Formula & Space group & Case & Method & Remark & Result \\
\hline
2H-WTe2 & #194 & isolated sheet, 2-layer & PBE0@PBE & - & surface EA 3.05 eV \\
Sn3RbAs3 & #62 & - & DD-RSH-CAM with spin-orbit coupling & - & calculated DD-RSH-CAM minimum direct gap minus fundamental gap 0.12 eV \\
Y2CaTe4 & #10 & holes & HSE06+SOC & - & Seebeck coefficient α for a doping density of 1e+18/cm³ at 900 K 518 μV K⁻¹; Seebeck coefficient α for a doping density of 1e+19/cm³ at 900 K 381 μV K⁻¹; Seebeck coefficient α for a doping density of 1e+20/cm³ at 900 K 204 μV K⁻¹; Seebeck coefficient α for a doping density of 1e+21/cm³ at 900 K 67 μV K⁻¹ \\
RhV4 & #87 & at the lattice parameters of Ta4Rh & PBEsol & without LO-TO splitting & maximum zone-center phonon frequency (no LO-TO splitting) 196 cm^-1 \\
arsenopyrite-type RuSbTe & - & O replacing Te, growth conditions most conducive to defect formation & r2SCAN with HSE06 band edges & further charges may be stable & defect formation energy at the valence band maximum (q = +4) 2.90 eV; defect formation energy at the valence band maximum (q = +3) 2.50 eV; defect formation energy at the valence band maximum (q = +2) 2.21 eV; defect formation energy at the valence band maximum (q = +1) 2.34 eV; defect formation energy at the valence band maximum (q = 0) 2.77 eV; defect formation energy at the valence band maximum (q = -2) 4.43 eV \\
SnZn2Ir4Fe & #123 & - & HSE06 & - & calculated band gap 0.00 eV \\
Sc2La2As2O & #139 & - & r²SCAN & - & unscreened plasma energy of the conduction electrons 2.72 eV; minimum Drude plasma frequency over polarization directions 1.96 eV; lowest plasmon excitation energy 13.42 eV; localized surface plasmon resonance quality factor −ε1/ε2 at 633 nm 0.26; solar absorptance αs (opaque) 55 %; fraction of daylight transmitted by a 10-nm-thick film 60 % \\
CuSrSF & #129 & As replacing S, 1 out of 8 & WC & doubtful & total magnetization of the cell 0.217 μ_B; maximum spin magnetic moment on a single atom 0.052 μ_B \\
ZnV & #67 & - & r²SCAN & - & V 3d partial density of states at the Fermi level per eV per V atom 0.78; Zn 3d partial density of states at the Fermi level per eV per Zn atom 0.010 \\
MnCoBi2O6 & #15 & - & r2SCAN+U & - & average phonon frequency of the Bi atoms 99 cm^-1; average phonon frequency of the Co atoms 206 cm^-1; average phonon frequency of the Mn atoms 333 cm^-1; average phonon frequency of the O atoms 392 cm^-1 \\
rock-salt RbH & - & Dy replacing Rb, reservoirs: phases into which the host would decompose & r2SCAN+rVV10 with HSE06 band edges & further charges may be stable & defect formation energy at the valence band maximum (q = +2) -3.36 eV; defect formation energy at the valence band maximum (q = +1) -0.69 eV; defect formation energy at the valence band maximum (q = 0) 2.91 eV \\
RhZnY2O6 & #14 & - & HSE06 & - & clamped-ion dielectric permittivity ε(∞) 5.55; refr. index 2.36; birefringence 0.113; reflectance R (hν < Eg) 0.163; electronic polarisability 16.4 Å³ per formula unit \\